Computed values

* P4/mmm TiAlN2(110) [rock salt (100)] on Pm-3m NiAl(110): r2SCAN+rVV10 work of separation 1.70 J/m^2, shortest interfacial contact distance 2.01 Å, contact potential difference Φ(TiAlN2) − Φ(NiAl) -2.41 eV
* AlCd2AgS4 [I-42m], Ag vacancy (V_Ag): r2SCAN with HSE06 band edges (remark: further charges may be stable) zero-phonon line energy E_ZPL for capture of an electron by the defect with charge 0 2.24 eV
* Pd8HfSb2 [Immm], Sb-121 Mossbauer data: r²SCAN δ(Sb) relative to InSb 1.59 mm/s, Sb quadrupole coupling constant -1.15 mm/s, zz component of the Sb electric-field-gradient tensor in its principal axis system 2.63 ×10²¹ V/m², EFG asymmetry parameter η at the Sb site 0.79
* CdS2 [P21/c]: HSE computed smallest valence-to-conduction band separation at the same k-point 2.36 eV, computed fundamental gap including spin–orbit effects 2.12 eV
* Zr3Sc2N4 [C2/m]: r²SCAN hyperbolic bandwidth 0.00 eV, CIE 1976 a,b chroma 7, CIELAB lightness 80, a* -3, CIELAB b* 7, plasma energy (minimum over polarisation directions) 3.08 eV
* PbTe2 [I4/mcm], +2.25% shear strain between [110] and [001]: LDA frequency of the lowest Γ-point optical mode (negative values denote imaginary frequencies) -27.50 cm-1
* CaNb3S6 [P6322]: HSE computed band gap 0.00 eV
* PaCs2Br5Cl [I4mm]: r2SCAN+rVV10 modulus of the chlorine nuclear quadrupole coupling e²Qq/h 1.83 MHz, Cl NQR frequency ν_NQR (highest line) 0.915 MHz
* In5C3N [P63mc]: PET-MAD-S 1.6+D3(BJ) (machine-learned potential) GH 56.36 GPa, VRH-averaged elastic modulus E 144.5 GPa, stiffness matrix element C11 204.2 GPa, stiffness matrix element C12 93.20 GPa, stiffness matrix element C13 59.61 GPa, stiffness matrix element C33 171.0 GPa
* Zn2CuF6 [P42/mnm]: r²SCAN (remark: elastically unstable) elastic tensor component C11 133 GPa, elastic tensor component C12 105 GPa, elastic tensor component C13 100 GPa, elastic tensor component C33 189 GPa, elastic tensor component C44 -22.7 GPa, elastic tensor component C66 88.9 GPa
* Sc6GeC2S3 [C2/m]: r²SCAN compression modulus 109 GPa
* MgSrBaSbAs [Cmc21]: r2SCAN+rVV10 and r2SCAN elastic tensor component C11 71.9 GPa, elastic tensor component C12 18.5 GPa, elastic tensor component C13 28.4 GPa, elastic tensor component C22 53.9 GPa, elastic tensor component C23 26.4 GPa, elastic tensor component C33 68.9 GPa
* In4S3 [Pnnm], temperature: 600, bands: hse06, carriers: holes, doping: 19: AMSET without the carriers' screening of phonons (r2SCAN's bands fitted to HSE06's, with spin-orbit coupling) μh (AMSET, 600 K) 14 cm2/V·s, AMSET-calculated p-type mobility at 600 K along the axis with the second-highest mobility 12 cm2/V·s, POP share of the total hole scattering rate at 600 K (pure crystal) 94 %, Fröhlich scattering rate for holes in the pristine material at 600 K 231.0 per ps, μp from AMSET at 600 K and 10¹⁹ holes/cm³ 13 cm2/V·s, p-type conductivity at p = 10¹⁹ cm⁻³ and 600 K (AMSET) 20 S/cm
* MoLiRbO4 [Cc], negative charge carriers (e⁻): HSE06 + SOC (remark: The electrons are so heavy that they may hop rather than move in bands, which the calculation assumes) 900 K Seebeck coefficient when doped to 1e+18 carriers per cubic centimeter -833 uV/K, 900 K Seebeck coefficient when doped to 1e+19 carriers per cubic centimeter -635 uV/K, 900 K Seebeck coefficient when doped to 1e+20 carriers per cubic centimeter -436 uV/K, 900 K Seebeck coefficient when doped to 1e+21 carriers per cubic centimeter -237 uV/K
* PdCr2Se4 [Fd-3m]: r2SCAN + SOC Pd orbital magnetic moment (spin quantization axis along a) 0.044 Bohr magnetons, Cr orbital magnetic moment (spin quantization axis along a) -0.006 Bohr magnetons, Se orbital magnetic moment (spin quantization axis along a) 0.003 Bohr magnetons
* Fe7Ge3 [C2/m]: r²SCAN Fe 3d partial density of states at the Fermi level per eV per Fe atom 0.54, Ge 4s partial density of states at the Fermi level per eV per Ge atom 0.049, Ge 4p partial density of states at the Fermi level per eV per Ge atom 0.26